Crystal; Method; Remark; Result
C2/c Cu6Sn5 (001)/F-43m indium antimonide (110); r2SCAN+rVV10 with HSE06 band edges; this method failed a lab check: a barrier's change between two metals on one substrate; "Φ_Bn -0.0503 eV; Φ_Bp 0.139 eV"
I4_1md tantalum phosphide (001)/Pnma germanium selenide (100); r2SCAN+rVV10 with HSE06 band edges; this method failed a lab check: a barrier's change between two metals on one substrate; "Φ_Bn 0.10 eV; Φ_Bp 1.23 eV"
vanadium/SiGe (110) interface; r2SCAN with HSE06 band edges; -; "Φ_Bn 0.613 eV; Φ_Bp 0.422 eV"
indium phosphide covered by a-Zr0.8Si0.2O2; r2SCAN with hybrid band edges; "a learned potential made the glass; this method failed its lab check"; "electron tunneling barrier 2.471 eV; hole tunneling barrier 2.301 eV"
HfRh3/indium phosphide (001) interface; r2SCAN with HSE06 band edges; this method failed its lab check; "Φ_Bn 0.46 eV; Φ_Bp 0.88 eV"
LaCu2/indium arsenide (001) interface; r2SCAN with HSE06 band edges; this method failed its lab check; "Φ_Bn -0.67 eV; Φ_Bp 0.92 eV"
CuPd (110) deposited on calcium carbonate (10−14); r2SCAN+rVV10 with HSE06 band edges; -; Φ_Bn 3.96 eV
Pm-3m NdHg(110) on Cc Cu2GeS3(010); r2SCAN+rVV10 with HSE06 band edges; "this method failed a lab check: a barrier's change between two metals on one substrate; 4f levels left out"; "Φ_Bn 0.22 eV; Φ_Bp 1.01 eV"
osmium (0001) deposited on zirconium silicate (100); r2SCAN+rVV10 with HSE06 band edges; -; Φ_Bn 2.37 eV
nickel (001) deposited on yttrium phosphate (100); r2SCAN+rVV10 with HSE06 band edges; -; Φ_Bn 3.70 eV
tungsten (111)/single-layer tin monoxide junction; r2SCAN+rVV10 with HSE06 band edges; "the sheet didn't stay whole; this method failed a lab check: a barrier's change between two contacts, against spectra"; "Φ_Bn 1.839 eV; Φ_Bp 2.15 eV"
Sc3Si5 on 6H-SiC(000-1); r2SCAN with HSE06 band edges; this method failed its lab check; "Φ_Bn 0.50 eV; Φ_Bp 2.41 eV"
R-3m Bi3Se4 (0001)/Pnma germanium selenide (001); r2SCAN+rVV10 with HSE06 band edges; this method failed a lab check: a barrier's change between two metals on one substrate; "Φ_Bn 0.911 eV; Φ_Bp 0.421 eV"
P6_3/mcm Zr5Ge3 (10-10)/P-4m2 InGaSb2 (100) [zincblende (110)]; r2SCAN+rVV10 with HSE06 band edges; this method failed a lab check: a barrier's change between two metals on one substrate; "Φ_Bn 0.02 eV; Φ_Bp 0.09 eV"
Zr on InGaP2(001); r2SCAN with HSE06 band edges; "this method failed a lab check: a barrier's change between two contacts on one III–V crystal; this method failed a lab check: a barrier's change between two nitrides or other such compounds on Si or Ge"; "Φ_Bn 0.56 eV; Φ_Bp 1.18 eV"
Fm-3m copper (111)/P-3m1 CaCd2Sb2 (0001); r2SCAN+rVV10 with HSE06 band edges; this method failed a lab check: a barrier's change between two metals on one substrate; "Φ_Bn 0.293 eV; Φ_Bp 0.286 eV"